| Formula | Symmetry | Method | Result |
|---|---|---|---|
| Ba2HfOsO6 | Fm-3m, no. 225 | r2SCAN meta-GGA | unit cell volume (Z = 4) 548.8 Å³ |
| Ni8GaB15O32 | P1 | r2SCAN+U | conventional cell volume (56 atoms) 440.7 Å³ |
| Pt5NiAs | P4/mmm | r2SCAN+rVV10 | unit cell volume 107.1 Å³; number of atoms in the cell 7 |
| La3SeS2 | P-3m1, no. 164 | PET-OMAD-S (machine-learned potential) | unit-cell volume 153.0 Å³; number of formula units Z 1 |
| Ag3InP2O8 | C2/m, no. 12 | r2SCAN meta-GGA | volume of the unit cell (28 atoms) 355.1 Å³ |
| Cu7Mn11O24 | P1, no. 1 | r2SCAN+U | cell volume (42 atoms) 438.9 Å³ |
| Ag2In | P6_3/mmc, no. 194 | r2SCAN meta-GGA | volume of the conventional unit cell (Z = 2) 114.6 Å³ |
| Fe3TiO6 | P1, no. 1 | r2SCAN+U | volume of the unit cell (20 atoms) 212.6 Å³ |